Simulation summary

Bi$_2$P$_3$Sb$_3$ (space group P$\bar{1}$, No. 2) was studied in r²SCAN+rVV10, where its E$_f$ equals 0.03 eV atom⁻¹.
Within r²SCAN+rVV10, Cl$_3$I$_3$La$_2$ (space group P$\bar{6}$, No. 174) is found to have an energy above the convex hull of 22 meV atom⁻¹, a cohesive energy of 4.40 eV atom⁻¹, a ρ of 5.00 g/cm³ and a ΔH$_f$ (incl. SOC) of -2.297 eV atom⁻¹.
amorphous Al$_{0.58}$La$_{0.42}$O$_x$N$_y$ (N/(N+O) = 0.47) was studied in r²SCAN+rVV10 (remark: a learned potential made the glass), where its average Born effective charge of Al equals 2.52 e, its average Born effective charge of La equals 3.99 e, its average Born effective charge of N equals -2.76 e and its average Born effective charge of O equals -2.42 e.
A Ga-on-Ag antisite defect in chalcopyrite AgGaS$_2$ (space group I$\bar{4}$2d, No. 122) was studied in r²SCAN with HSE06 band edges (remark: further charges may be stable), where its FWHM at 300 K of the luminescence from hole capture by a centre of charge +1 equals 0.47 eV.
Within r2SCAN, BPd$_2$(001) (space group Pnnm, No. 58) (6.2 Å thick film) is found to have a surface energy per unit area of 2.01 J m⁻².
AuF$_4$Pd (space group C2/c, No. 15) was studied in r2SCAN, where its logarithmic derivative of the magnetic moment with respect to volume equals -0.75 and its incompressibility K equals 31.2 GPa.
AgAu$_7$CuSn$_3$ (space group Imm2, No. 44) (ε_[010] = -2.4%, uniaxial) was studied in r2SCAN, where its electronic DOS in a window of about ±0.4 eV centered on the Fermi energy equals 0.306 states/eV per atom, its E$_{strain}$ equals 1.363 meV atom⁻¹ and its σ (uniaxial, tension positive) equals -0.912 GPa.
Within r2SCAN, La$_2$O$_6$ScTl (space group P2$_1$/c, No. 14) is found to have a number of 6s electrons per thallium atom in filled states of 0.7, a normalized first moment of the occupied Tl 6s projected density of states about the VBM of -5.46 eV, a number of 6p electrons per thallium atom in filled states of 0.7, a normalized first moment of the occupied Tl 6p projected density of states about the VBM of -2.81 eV, a number of 5d electrons per lanthanum atom in filled states of 1.2 and a normalized first moment of the occupied La 5d projected density of states about the VBM of -2.24 eV.
C$_4$NbZr$_4$ (space group I4/m, No. 87) was studied in r2SCAN, where its reflectivity (450 nm) equals 40 %, its reflectivity (550 nm) equals 43 %, its reflectivity (633 nm) equals 48 % and its reflectivity (650 nm) equals 48 %.
BaLaRh4 (space group F-43m) was studied in r2SCAN, where its shear modulus of elasticity equals 37.6 GPa, its E equals 102 GPa, its Poisson's ratio σ equals 0.36, its ρ equals 9.85 g/cm³, its incompressibility K equals 126 GPa and its A^U equals 0.25.
Ir$_5$Ta$_4$Ti (space group P4/mmm, No. 123) was studied in r2SCAN, where its E$_f$ equals -0.71 eV atom⁻¹.
Within r²SCAN, Reuss's bound at 300 K, GaNbO$_4$ (space group C2/m, No. 12) is found to have a B$_R$ (300 K, r2SCAN) of 182.6 GPa.
Within r2SCAN, LiNaMoSe4 (space group I-4) is found to have a volume of 32.2 Å³ per atom.
Co$_4$GaNi$_5$ (space group Cmmm, No. 65) was studied in r2SCAN, where its largest atomic magnetic moment equals 2.02 Bohr magnetons, its μ_0M_s equals 1.07 T, its abs(P(E$_F$)) equals 57 % and its magnetic energy difference ΔE = E$_{other}$ − E$_{FM}$ (lowest-energy other order) equals 8.5 meV per magnetic atom.
Within PBEsol, Ga$_3$LaNi (space group I4mm, No. 107) is found to have a lowest zone-center optical phonon frequency (negative if imaginary) of 82.39 cm⁻¹.
MnPSc (space group Pnma, No. 62) was studied in r2SCAN, where its magnetic moment at the Sc site equals -0.21 Bohr magnetons and its magnetic moment at the Mn site equals 3.23 Bohr magnetons.
Fe4Ga3 (space group I4/mmm) (on the lattice of Fe4Al3) was studied in r2SCAN, where its average nearest-neighbor distance equals 2.503 angstrom and its average Ga-site bond length (14 nearest neighbors) equals 2.753 angstrom.
Within r2SCAN, GeMgN$_2$ (space group R$\bar{3}$m, No. 166) is found to have a shear modulus of elasticity of 163 GPa and an E of 388 GPa.
Within PBEsol, NaN3 (space group I4/mcm) is found to have a Debye temperature (elastic) of 392.9 K.
Co4NiIr5 (space group P2/m) was studied in r2SCAN, where its ρ equals 16.30 g/cm³, its cohesive energy equals 5.87 eV atom⁻¹ and its N(E$_F$) equals 0.791 per eV per atom.
Fe$_2$GaZr (space group Fm$\bar{3}$m, No. 225) was studied in RPA@PBEsol (remark: doubtful: it includes the strain energy of another functional's geometry), where its E$_f$ equals -0.22 eV atom⁻¹.
Within r2SCAN, HNb$_3$Sn (space group Ama2, No. 40) is found to have a total magnetic moment per atom of 0.00 μ_B/atom.
Ga$_3$InO$_6$ (space group P$\bar{1}$, No. 2) was studied in r2SCAN, where its a-axis CTE at 300 K equals 4.8 ppm/°C, its b-axis CTE at 300 K equals 5.0 ppm/°C and its α$_c$(300 K) equals 5.5 ppm/°C.
Within HSE06, IrLi$_2$Se$_5$Te (space group P2$_1$/c, No. 14) is found to have a calculated bandgap energy of 0.00 eV.
Ga on Ge's site next to P on Ge's site in diamond-cubic Ge (space group Fd-3m) was studied in HSE06, where its binding energy E$_b$ (Fermi level at the valence band maximum, > 0 is attractive) equals 0.57 eV, its binding energy E$_b$ (Fermi level in the middle of the gap, > 0 is attractive) equals 0.57 eV, its binding energy E$_b$ (Fermi level at the conduction band minimum, > 0 is attractive) equals 0.57 eV and its binding energy E$_b$ (neutral defects, > 0 is attractive) equals 1.31 eV.
As$_4$Ca$_2$IrRh$_3$ (space group P$\bar{4}$m2, No. 115) was studied in r2SCAN, where its interband contribution to ε$_2$ at 3 eV equals 7.3 and its interband contribution to ε$_2$ at 5 eV equals 7.8.
Within r2SCAN, BaCuCrSe3 (space group P21/m) is found to have a mean phonon frequency ⟨ω⟩ for Ba atoms of 85 cm⁻¹, a mean phonon frequency ⟨ω⟩ for Cu atoms of 118 cm⁻¹, a mean phonon frequency ⟨ω⟩ for Cr atoms of 202 cm⁻¹ and a mean phonon frequency ⟨ω⟩ for Se atoms of 143 cm⁻¹.
Within r2SCAN, MgO$_6$PbTl$_2$ (space group R3, No. 146) is found to have an electron effective mass of 0.15 m₀.
Within r²SCAN+rVV10, In$_6$Sn$_7$ (space group R$\bar{3}$m, No. 166) is found to have a total magnetic moment per atom of 0.00 μ_B/atom.
moissanite-6H (CSi) was studied in HSE06+BSE, where its R(589 nm) equals 20.95 % and its optical constant n at 589 nm equals 2.688. As measured, it has a refractive index of 2.67 (α, 6H).
Within r²SCAN+U+rVV10, NiGa2Cl8 (space group C2/c) is found to have a mean local plus induced spin moment per Ni atom of 2 Bohr magnetons.
Al$_3$Ir$_4$Zn (space group Pmmm, No. 47) was studied in r2SCAN, where its volume equals 13.4 Å³ per atom.